[r2SCAN with HSE06 band edges] calcium zinc oxysulfide (P63mc), O antisite on the S site: (0/−2) charge transition level above the VBM = 3.64 eV, (0/−2) charge transition level below the CBM = 0.40 eV
[r2SCAN with HSE06 band edges] MgGaF5 (C2221), Mg self-interstitial (remark: further charges may be stable): (+2/+1) charge transition level above the VBM = 5.62 eV, (+2/+1) charge transition level below the CBM = 2.72 eV
[DFT-r2SCAN] amorphous Nb2O5, Zr on Nb's site, mean over sites (remark: the same calculation in HSE06 failed its lab check; a learned potential made the glass): (0/−1) charge transition level above the VBM = 0.47 eV, (−1/−2) charge transition level above the VBM = 3.15 eV
[DD-RSH-CAM] HgCd2Te2Se (Cmc21), Li substituting for Hg: (0/−1) charge transition level above the VBM = 0.03 eV, (0/−1) charge transition level below the CBM = 1.32 eV
[r2SCAN with HSE06 band edges] half-Heusler TiPtGe, H at an interstitial site: (+1/−1) charge transition level above the VBM = 0.97 eV, (+1/−1) charge transition level below the CBM = 0.65 eV
[DFT-HSE06] amorphous HfAl2O5, La on Hf's site, mean over sites (remark: this method failed its lab check; a learned potential made the glass): (0/−1) charge transition level above the VBM = 1.15 eV, (0/−1) charge transition level below the CBM = 4.58 eV
[r2SCAN with HSE06 band edges] β-silicon nitride, Pd at an interstitial site: (+2/+1) charge transition level above the VBM = 0.67 eV, (+2/+1) charge transition level below the CBM = 5.10 eV, (+1/0) charge transition level above the VBM = 2.07 eV, (+1/0) charge transition level below the CBM = 3.70 eV, (0/−1) charge transition level above the VBM = 4.93 eV, (0/−1) charge transition level below the CBM = 0.83 eV
[DFT-HSE06] Sc3GaTe6 (Cmc21), Zr substituting for Sc, 4a position with (x, y, z) = (0, 0.09, 0) (remark: further charges may be stable): (+1/0) charge transition level above the VBM = 1.03 eV, (+1/0) charge transition level below the CBM = 0.03 eV
[DFT-HSE06] C10H6N2O4 (P-1), N vacancy defect, Wyck. 2i, x/a = 0.42, y/b = 0.03, z/c = 0.19: (+1/0) charge transition level above the VBM = 0.14 eV, (+1/0) charge transition level below the CBM = 2.70 eV, (0/−1) charge transition level above the VBM = 2.52 eV, (0/−1) charge transition level below the CBM = 0.31 eV
[DFT-HSE06] Sr5Ge2N6 (C2/c), interstitial Sr (remark: further charges may be stable): (+2/+1) charge transition level above the VBM = 2.48 eV, (+2/+1) charge transition level below the CBM = 0.03 eV, (+1/0) charge transition level above the VBM = 2.51 eV, (+1/0) charge transition level below the CBM = 0.00 eV
[DFT-HSE06] rhombohedral barium titanate, Cu substituting for Ti (remark: further charges may be stable): (−1/−2) charge transition level above the VBM = 0.98 eV, (−1/−2) charge transition level below the CBM = 3.22 eV, (−2/−3) charge transition level above the VBM = 3.02 eV, (−2/−3) charge transition level below the CBM = 1.19 eV
[DFT-HSE06] CuNbS3 (Pnma), Nb self-interstitial (remark: further charges may be stable): (+4/+3) charge transition level above the VBM = 0.35 eV, (+4/+3) charge transition level below the CBM = 0.67 eV
[DD-RSH-CAM] CuGa3As2Te2 (P-4m2), Cu vacancy: (0/−1) charge transition level above the VBM = 0.04 eV, (0/−1) charge transition level below the CBM = 1.11 eV
[r2SCAN with HSE06 band edges] K2LiAlH6 (R-3m), Dy substituting for Li (remark: 4f levels left out): (+2/+1) charge transition level above the VBM = 2.15 eV, (+2/+1) charge transition level below the CBM = 1.54 eV, (+1/0) charge transition level above the VBM = 2.93 eV, (+1/0) charge transition level below the CBM = 0.75 eV
[r2SCAN+rVV10 with HSE06 band edges] CdZnTe2 (P3m1), In substituting for Cd: (+1/−1) charge transition level above the VBM = 1.55 eV, (+1/−1) charge transition level below the CBM = 0.14 eV
[r2SCAN+rVV10 with HSE06 band edges] BaLaAgSe2S (Cmcm), Mg substituting for La (remark: further charges may be stable): (0/−1) charge transition level above the VBM = 0.36 eV, (0/−1) charge transition level below the CBM = 1.95 eV
[DFT-r2SCAN] 4H-silicon carbide, pair made of As substituting for Si and a Si antisite on the C site (remark: As_Si–Si_C(+1) can rearrange into a lower defect; As_Si–Si_C can rearrange into a lower defect): (+1/−1) charge transition level above the VBM = 2.65 eV
[PBE0] magnesium oxide (Fm-3m), pair made of Al substituting for Mg and N substituting for O: (+2/+1) charge transition level above the VBM = 0.91 eV, (+1/0) charge transition level above the VBM = 2.16 eV
[r2SCAN with HSE06 band edges] Sr2Ge3O8 (C2/m), V on Ge's site, site 4h at 0 0.26 0.5: (+1/0) charge transition level above the VBM = 2.15 eV, (+1/0) charge transition level below the CBM = 2.51 eV, (0/−1) charge transition level above the VBM = 3.71 eV, (0/−1) charge transition level below the CBM = 0.96 eV
[DFT-HSE06] orthorhombic tantalum(V) nitride, Zr substituting for Ta, Wyckoff site 4c, atomic coordinates 0, 0.2, 0.25: (+3/−1) charge transition level above the VBM = 0.78 eV, (+3/−1) charge transition level below the CBM = 1.46 eV
[r2SCAN with HSE06 band edges] CuInW2O8 (C2/c), O vacancy defect, at (0.13, 0.32, 0.1), Wyckoff 8f (remark: further charges may be stable): (+2/0) charge transition level above the VBM = 0.48 eV, (+2/0) charge transition level below the CBM = 1.20 eV
[DFT-HSE06] HZO (Pc), pair made of Ga substituting for Hf and La substituting for Zr, atomically ordered alloy (remark: the host may rearrange around Ga_Hf–La_Zr(0)): (0/−2) charge transition level above the VBM = 1.49 eV, (0/−2) charge transition level below the CBM = 4.10 eV
[DFT-HSE06] Na3SmBr6 (R-3), Br vacancy defect (remark: 4f levels left out): (+1/0) charge transition level above the VBM = 4.53 eV, (+1/0) charge transition level below the CBM = 1.06 eV, (0/−1) charge transition level above the VBM = 5.04 eV, (0/−1) charge transition level below the CBM = 0.55 eV
[DFT-HSE06] α-quartz-type gallium arsenate (P3121), Ga antisite on the As site: (−1/−2) charge transition level above the VBM = 3.17 eV, (−1/−2) charge transition level below the CBM = 2.24 eV
[DFT-HSE06] PtP2O6 (Pmna), F substituting for O, Wyck. 8i, x/a = 0.11, y/b = 0.26, z/c = 0.83: (+1/−1) charge transition level above the VBM = 1.59 eV, (+1/−1) charge transition level below the CBM = 2.80 eV
[DFT-HSE06] CdZnSi2P4 (I-4), As on Si's site, site 2b at 0 0 0.5: (+1/0) charge transition level above the VBM = 1.70 eV, (+1/0) charge transition level below the CBM = 0.43 eV, (0/−1) charge transition level above the VBM = 1.93 eV, (0/−1) charge transition level below the CBM = 0.20 eV
[r2SCAN with HSE06 band edges] MgS2O7 (P-1), O vacancy, site 2i at 0.22 0.52 0.86 (remark: From another starting structure this defect rearranged the whole cell, so a lower form exists, its energies are upper limits, and its levels may be wrong): (−1/−2) charge transition level above the VBM = 5.89 eV, (−1/−2) charge transition level below the CBM = 1.97 eV
[DFT-HSE06] SrSnV2O8 (C2/c), Sn antisite on the Sr site: (+2/0) charge transition level above the VBM = 2.41 eV, (+2/0) charge transition level below the CBM = 2.44 eV
[DFT-HSE06] Ag2Al2Te3S (C2), Te vacancy defect, 2a position with (x, y, z) = (0, 0.7, 0): (+2/0) charge transition level above the VBM = 0.64 eV, (+2/0) charge transition level below the CBM = 1.52 eV, (0/−1) charge transition level above the VBM = 1.47 eV, (0/−1) charge transition level below the CBM = 0.69 eV, (−1/−2) charge transition level above the VBM = 1.67 eV, (−1/−2) charge transition level below the CBM = 0.49 eV
[r2SCAN+rVV10 with HSE06 band edges] K2GeSe3 (P-1), Sb substituting for Ge: (+1/0) charge transition level above the VBM = 1.09 eV, (+1/0) charge transition level below the CBM = 1.58 eV, (0/−1) charge transition level above the VBM = 1.49 eV, (0/−1) charge transition level below the CBM = 1.18 eV
[PBE0] bixbyite indium oxide, pair made of Ti substituting for In and an O vacancy defect: (+3/+1) charge transition level above the VBM = 2.89 eV
[DFT-HSE06] baddeleyite-type hafnium oxide, pair made of Lu substituting for Hf and N substituting for O (remark: the host may rearrange around Lu_Hf–N_O(+4); the host may rearrange around Lu_Hf–N_O(+3)): (+4/+3) charge transition level above the VBM = 0.70 eV, (+4/+3) charge transition level below the CBM = 4.99 eV